Simulation summary

At the r2SCAN meta-GGA level, tetragonal strontium palladium tin antimonide (Sr2Pd4SnSb3) (space group P-4m2, no. 115) shows a width of the hyperbolic frequency range of 0.00 eV and a ⟨ε2^inter⟩ (800–2500 nm) of 28.